Q: What does DFT-PBEsol give for zinc silicon nitride (space group R-3m)?
A: The elastic Debye temperature is 749.6 K.

Task: estimate the DFT-r2SCAN result for altaite (lead telluride).
Answer: elastic Debye temperature 183.6 K
As measured, it has a Debye temperature of 136 K (from elastic constants, ultrasonic wave velocity).

Task: estimate the GAM result for barium magnesium thallium chloride (BaMgTl2Cl6) (space group R-3).
Answer: elastic Debye temperature 144.2 K

Q: What does PET-OMat-S (machine-learned potential) give for the Cr-Rh-Ni compound CrRhNi6 (space group P4/mmm)?
A: The elastic Debye temperature is 451.7 K.

Task: estimate the DFT-PBEsol result for the Sc-Ni-Zn compound Sc3Ni4Zn2 (space group C2/m) (in the unit cell of Sc3Pd4Zn2).
Answer: elastic Debye temperature 261.1 K

Q: What does DFT-PBEsol give for NaO2Cl (space group C2/c)?
A: The elastic Debye temperature is 289.3 K.

Q: What does MACE-MPA-0 (machine-learned potential) give for yttrium niobate (space group I4_1/amd)?
A: The elastic Debye temperature is 337.4 K.

Q: What does DFT-PBEsol give for TiCu3S2Te2 (space group Cmm2)?
A: The elastic Debye temperature is 225.3 K.

Q: What does BEEF-vdW give for the Ir-Cu compound Ir3Cu (space group P4/mmm)?
A: The elastic Debye temperature is 375.9 K.

Q: What does DFT-PBEsol give for Al4Se3O2 (space group C2/m)?
A: The elastic Debye temperature is 375.1 K.

Q: What does DFT-PBEsol give for ScBS3 (space group R-3c)?
A: The elastic Debye temperature is 439.4 K.

Task: estimate the DFT-HSE06 result for rubidium iridium sulfide (RbIrS2) (space group P6_3/mmc).
Answer: elastic Debye temperature 304.4 K

Q: What does DFT-PBEsol give for Ca2PoTe (space group P4/mmm)?
A: The elastic Debye temperature is 217.6 K.

Q: What does optB88-vdW give for lutetium iron antimonide (Lu3FeSb) (space group Pm-3m)?
A: The elastic Debye temperature is 193.6 K.